Q: What does the RPA on the volume (on r²SCAN's orbitals) give for trigonal Li₂Pd(OH)₆ (#147)?
A: The V0 (RPA) is 7.38 Å³/atom.

Task: estimate the r2SCAN result for the (001) surface of TaSi2 (I4/mmm).
Answer: E_vac − EF 4.15 eV
Experiment gives TaSi2 (P6222) a work function of 4.71 eV (298 K).

Task: estimate the r²SCAN+rVV10 result for a film of trigonal hafnium ditelluride (0001) on zircon-type hafnium silicate (100).
Answer: shortest interfacial contact distance 3.21 Å and interfacial dipole -0.0511 eV

Task: estimate the r2SCAN result for tetragonal YAcCo₄B₄ (#123).
Answer: density of states at the Fermi level with spin-orbit coupling 0.39 per eV per atom

Q: What does r2SCAN give for orthorhombic BiIrS (#29)?
A: The formation energy relative to the convex hull is 18 meV/atom, the atomisation energy per atom is 4.45 eV atom⁻¹, the density is 12.12 g/cm³ and the SOC-corrected formation energy is -0.280 eV atom⁻¹.
When BiIrS (pyrite type, P213) is measured, the density is 12.41 g/cm³ (298 K, ordered, X-ray density).

Q: What does r²SCAN+U+rVV10 shifted to the HSE06 gap give for trigonal Mg₂VI₆ (#162)?
A: The E_onset (direct absorption, α = 1/μm) is 4.16 eV, the calculated absorption onset energy minus bandgap is 0.20 eV, the E_onset (direct absorption, α = 10/μm) is 4.87 eV, the α_direct at λ = 589 nm is 0.00 per μm and the ideal solar conversion efficiency of a 0.5 micron thick PV cell without phonon-assisted absorption is 0.0 %.

Task: estimate the r²SCAN+rVV10 result for triclinic C₂₄H₄₄N₂O₄ (#2).
Answer: principal component of the electric field gradient at the nitrogen site -9.15 ×10²¹ V/m², EFG asymmetry (N) 0.46, N quadrupolar coupling constant CQ (absolute value) 4.52 MHz and highest N NQR frequency 3.91 MHz

Q: What does r²SCAN with HSE06 band edges give for a V_B center in orthorhombic BiB₃O₆ (Wyck. 4a, frac. coords. 0.0 0.82 0.08, most defect-favoring growth limit) (remark: further charges may be stable)?
A: The energy of formation for net charge -3 with the electron chemical potential at the VBM is 9.36 eV.

Q: What does r²SCAN+rVV10 with HSE06 band edges give for Li on Mg's site in Mg3ZnTe4 (P-43m) (in the growth that favours it most) (remark: further charges may be stable)?
A: The defect formation energy E^f for a mid-gap Fermi level is 0.18 eV.

Task: estimate the r2SCAN result for YSc3Hf (Pmma).
Answer: principal component of the electric field gradient at the yttrium site -6.34 ×10²¹ V/m², EFG asymmetry (Y) 0.25, principal component of the electric field gradient at the hafnium site -22.1 ×10²¹ V/m², EFG asymmetry (Hf) 0.31, Hf quadrupolar coupling constant CQ (absolute value) 1801 MHz and highest Hf NQR frequency 382 MHz

Q: What does r²SCAN+U give for orthorhombic BaCu₁₄O₈ (#22)?
A: The E_form is -0.77 eV atom⁻¹.

Q: What does r2SCAN give for orthorhombic MgPd₂Al₅ (#71)?
A: The K0 is 91 GPa.